Simulation summary

crystal, symmetry, case, functional, remark, result
O4SrTe, #88, -, r²SCAN, -, Pugh ratio (K/G) 2.03; longitudinal speed of sound 4.86 km/s; transverse sound velocity 2.65 km/s; mean sound velocity vm 2.95 km/s; θD 358 K; lower limit of lattice thermal conductivity 0.93 W/(m K)
TaPtAl, F-43m, "(100) surface, ending in Pt over TaAl, from the bulk band edges", r²SCAN, -, surface ionization potential 5.37 eV
BaN2V, #64, -, r²SCAN, -, mass density 5.43 g/cm³; formation energy with respect to competing phases 25 meV per atom; cohesive energy (E_coh) 5.35 eV per atom
anti-bixbyite Mg3N2, -, hole carriers, HSE06 + SOC, -, thermopower at 300 K for a doping level of 1e+18 cm⁻³ 782 uV/K; thermopower at 300 K for a doping level of 1e+19 cm⁻³ 584 uV/K; thermopower at 300 K for a doping level of 1e+20 cm⁻³ 385 uV/K; thermopower at 300 K for a doping level of 1e+21 cm⁻³ 184 uV/K
LaN3Nb2, #71, "(010) slab, LaN3Nb2-terminated, with LaN3Nb2 beneath", r²SCAN, -, electron work function 2.56 eV
AsBGa3P3, #38, -, GGA-PBEsol, -, mh* (harmonic average over directions) 0.202 m_0; modulus of rigidity (Hill average) 60.82 GPa; Young's modulus (Voigt–Reuss–Hill average) 149.7 GPa; Poisson's ratio (Hill) 0.231; Vickers hardness predicted by an empirical model 9.184 GPa
BaCa2Cu, #123, -, r²SCAN, -, EFG asymmetry (Ba) 0.00; EFG asymmetry (Ca) 0.00
ordered In0.6Ga0.2Al0.2P, #8, -, BLYP, -, computed band gap 0.59 eV
K3O7P2Rb, #20, -, r2SCAN shifted to the HSE06 gap, -, threshold energy for direct absorption of 1 per micrometer 7.00 eV; computed E_onset − Eg 1.06 eV; threshold energy for direct absorption of 10 per micrometer 8.38 eV; α_dir(589 nm) 0.00 per μm; photovoltaic efficiency limit of a 0.5 μm film from direct optical transitions 0.0 %
InN3ScY, #10, "oxygen substitutional on nitrogen (O_N) (next to 3 In, 1 Sc and 2 Y), 1-in-12 replacement", LDA, doubtful: it includes the strain energy of another functional's geometry, substitution energy -2.59 eV
Ba3Pt2Sb4, C2/m, -, r2SCAN+rVV10, -, NN Pt–Sb separation 2.64 angstrom; NN Ba–Sb separation 3.51 angstrom
F5O5Te2Ti2, #11, -, HSE, -, computed direct gap Eg^dir 2.07 eV; computed band gap with SOC 1.95 eV
Pb3S2Se, #123, -, SevenNet-l3i5 (machine-learned potential), -, V/N 28.1 Å³ per atom
BaSrMgSe3, Pnma, -, r²SCAN, -, r²SCAN bandgap excluding SOC 2.61 eV
C14H14MoO6, #2, -, r2SCAN+rVV10, -, formation enthalpy -0.34 eV per atom
PoRa, #225, -, r²SCAN, -, mass density 7.12 g/cm³; formation energy with respect to competing phases -270 meV per atom; cohesive energy (E_coh) 3.59 eV per atom